Compound & Space group & Functional & Temperature coefficient of resistance (TCR) at room temperature [% per K] & Electrical resistivity at 77 K [uOhm cm] & 300 K resistivity of a 8 nm line along the most conductive of the three axes [uOhm cm] & 300 K current-weighted mean free path of conduction electrons [nm] & Transport relaxation time τ$_{tr}$ (Drude model, 300 K) [fs] & Wiedemann–Franz estimate of κ$_{e}$ at room temperature [W m-1 K-1] \\
\hline
Mo2RhPt & Pmm2 & r²SCAN & 0.37 & 1.4 & 15 & 8.6 & 12 & 63 \\